Calculations on Ba$_2$Pt$_4$AuSn$_3$ in P$\bar{4}$m2 with r²SCAN yield a per-atom electron population of the occupied Sn(5s) states of 1.6, a centre of gravity of the occupied Sn 5s states with respect to the Fermi energy of -7.61 eV, a per-atom electron population of the occupied Sn(5p) states of 2.9 and a centre of gravity of the occupied Sn 5p states with respect to the Fermi energy of -3.23 eV.

Calculations on SrRh$_4$As$_{12}$ in Im$\bar{3}$ with r²SCAN yield a per-atom electron population of the occupied Rh(4d) states of 8.2, a centre of gravity of the occupied Rh 4d states with respect to the Fermi energy of -3.88 eV, a per-atom electron population of the occupied As(4s) states of 1.7, a centre of gravity of the occupied As 4s states with respect to the Fermi energy of -11.95 eV, a per-atom electron population of the occupied As(4p) states of 3.4 and a centre of gravity of the occupied As 4p states with respect to the Fermi energy of -4.49 eV.

With r²SCAN, we obtain for CaNi$_5$ in P6/mmm a per-atom electron population of the occupied Ni(3d) states of 8.9 and a centre of gravity of the occupied Ni 3d states with respect to the Fermi energy of -1.91 eV.

Calculations on HfIrAuZn in I$\bar{4}$m2 with r²SCAN yield a per-atom electron population of the occupied Hf(5d) states of 3.3, a centre of gravity of the occupied Hf 5d states with respect to the Fermi energy of -3.53 eV, a per-atom electron population of the occupied Ir(5d) states of 8.2, a centre of gravity of the occupied Ir 5d states with respect to the Fermi energy of -3.18 eV, a per-atom electron population of the occupied Au(5d) states of 9.5 and a centre of gravity of the occupied Au 5d states with respect to the Fermi energy of -6.14 eV.